r²SCAN gives orthorhombic Zr3MgN [Pmmm, orthorhombic] an elastic stiffness constant C44 of 64.2 GPa, an elastic stiffness constant C55 of 7.1 GPa and an elastic stiffness constant C66 of 73.8 GPa.
r²SCAN gives cubic Al12Ti [Im-3, cubic] an elastic stiffness constant C11 of 134 GPa, an elastic stiffness constant C12 of 59.5 GPa and an elastic stiffness constant C44 of 21.2 GPa.
r²SCAN gives L12 AlZr3 an elastic stiffness constant C11 of 153 GPa, an elastic stiffness constant C12 of 76.8 GPa and an elastic stiffness constant C44 of 79.1 GPa.
r²SCAN predicts that tetragonal AlLa2Si2 [P4/mbm, tetragonal] has an elastic stiffness constant C11 of 87.4 GPa, an elastic stiffness constant C12 of 39.1 GPa, an elastic stiffness constant C13 of 59.4 GPa, an elastic stiffness constant C33 of 146 GPa, an elastic stiffness constant C44 of 77.3 GPa and an elastic stiffness constant C66 of 55.3 GPa.
r²SCAN predicts that monoclinic La4CS3 [P2/c, monoclinic] has an elastic stiffness constant C44 of 63.1 GPa, an elastic stiffness constant C55 of 63.5 GPa, an elastic stiffness constant C66 of 47.5 GPa, an elastic stiffness constant C15 of -21.6 GPa, an elastic stiffness constant C25 of 20.0 GPa and an elastic stiffness constant C35 of -1.0 GPa.
r²SCAN predicts that triclinic Al3Ba2O6F [P-1, triclinic] has an elastic stiffness constant C24 of 1.5 GPa, an elastic stiffness constant C25 of -2.8 GPa, an elastic stiffness constant C26 of -4.3 GPa, an elastic stiffness constant C34 of 3.1 GPa, an elastic stiffness constant C35 of -2.6 GPa and an elastic stiffness constant C36 of 0.1 GPa.
r²SCAN predicts that rhombohedral In4Pt2RhBa [R-3m, rhombohedral] has an elastic stiffness constant C11 of 153 GPa, an elastic stiffness constant C12 of 68.3 GPa, an elastic stiffness constant C13 of 39.6 GPa, an elastic stiffness constant C33 of 77.4 GPa, an elastic stiffness constant C44 of 31.0 GPa and an elastic stiffness constant C14 of -23.0 GPa.
r²SCAN predicts that CaSc2S4 [Pnma] has an elastic stiffness constant C11 of 118 GPa, an elastic stiffness constant C12 of 41.2 GPa, an elastic stiffness constant C13 of 52.5 GPa, an elastic stiffness constant C22 of 152 GPa, an elastic stiffness constant C23 of 46.6 GPa and an elastic stiffness constant C33 of 145 GPa.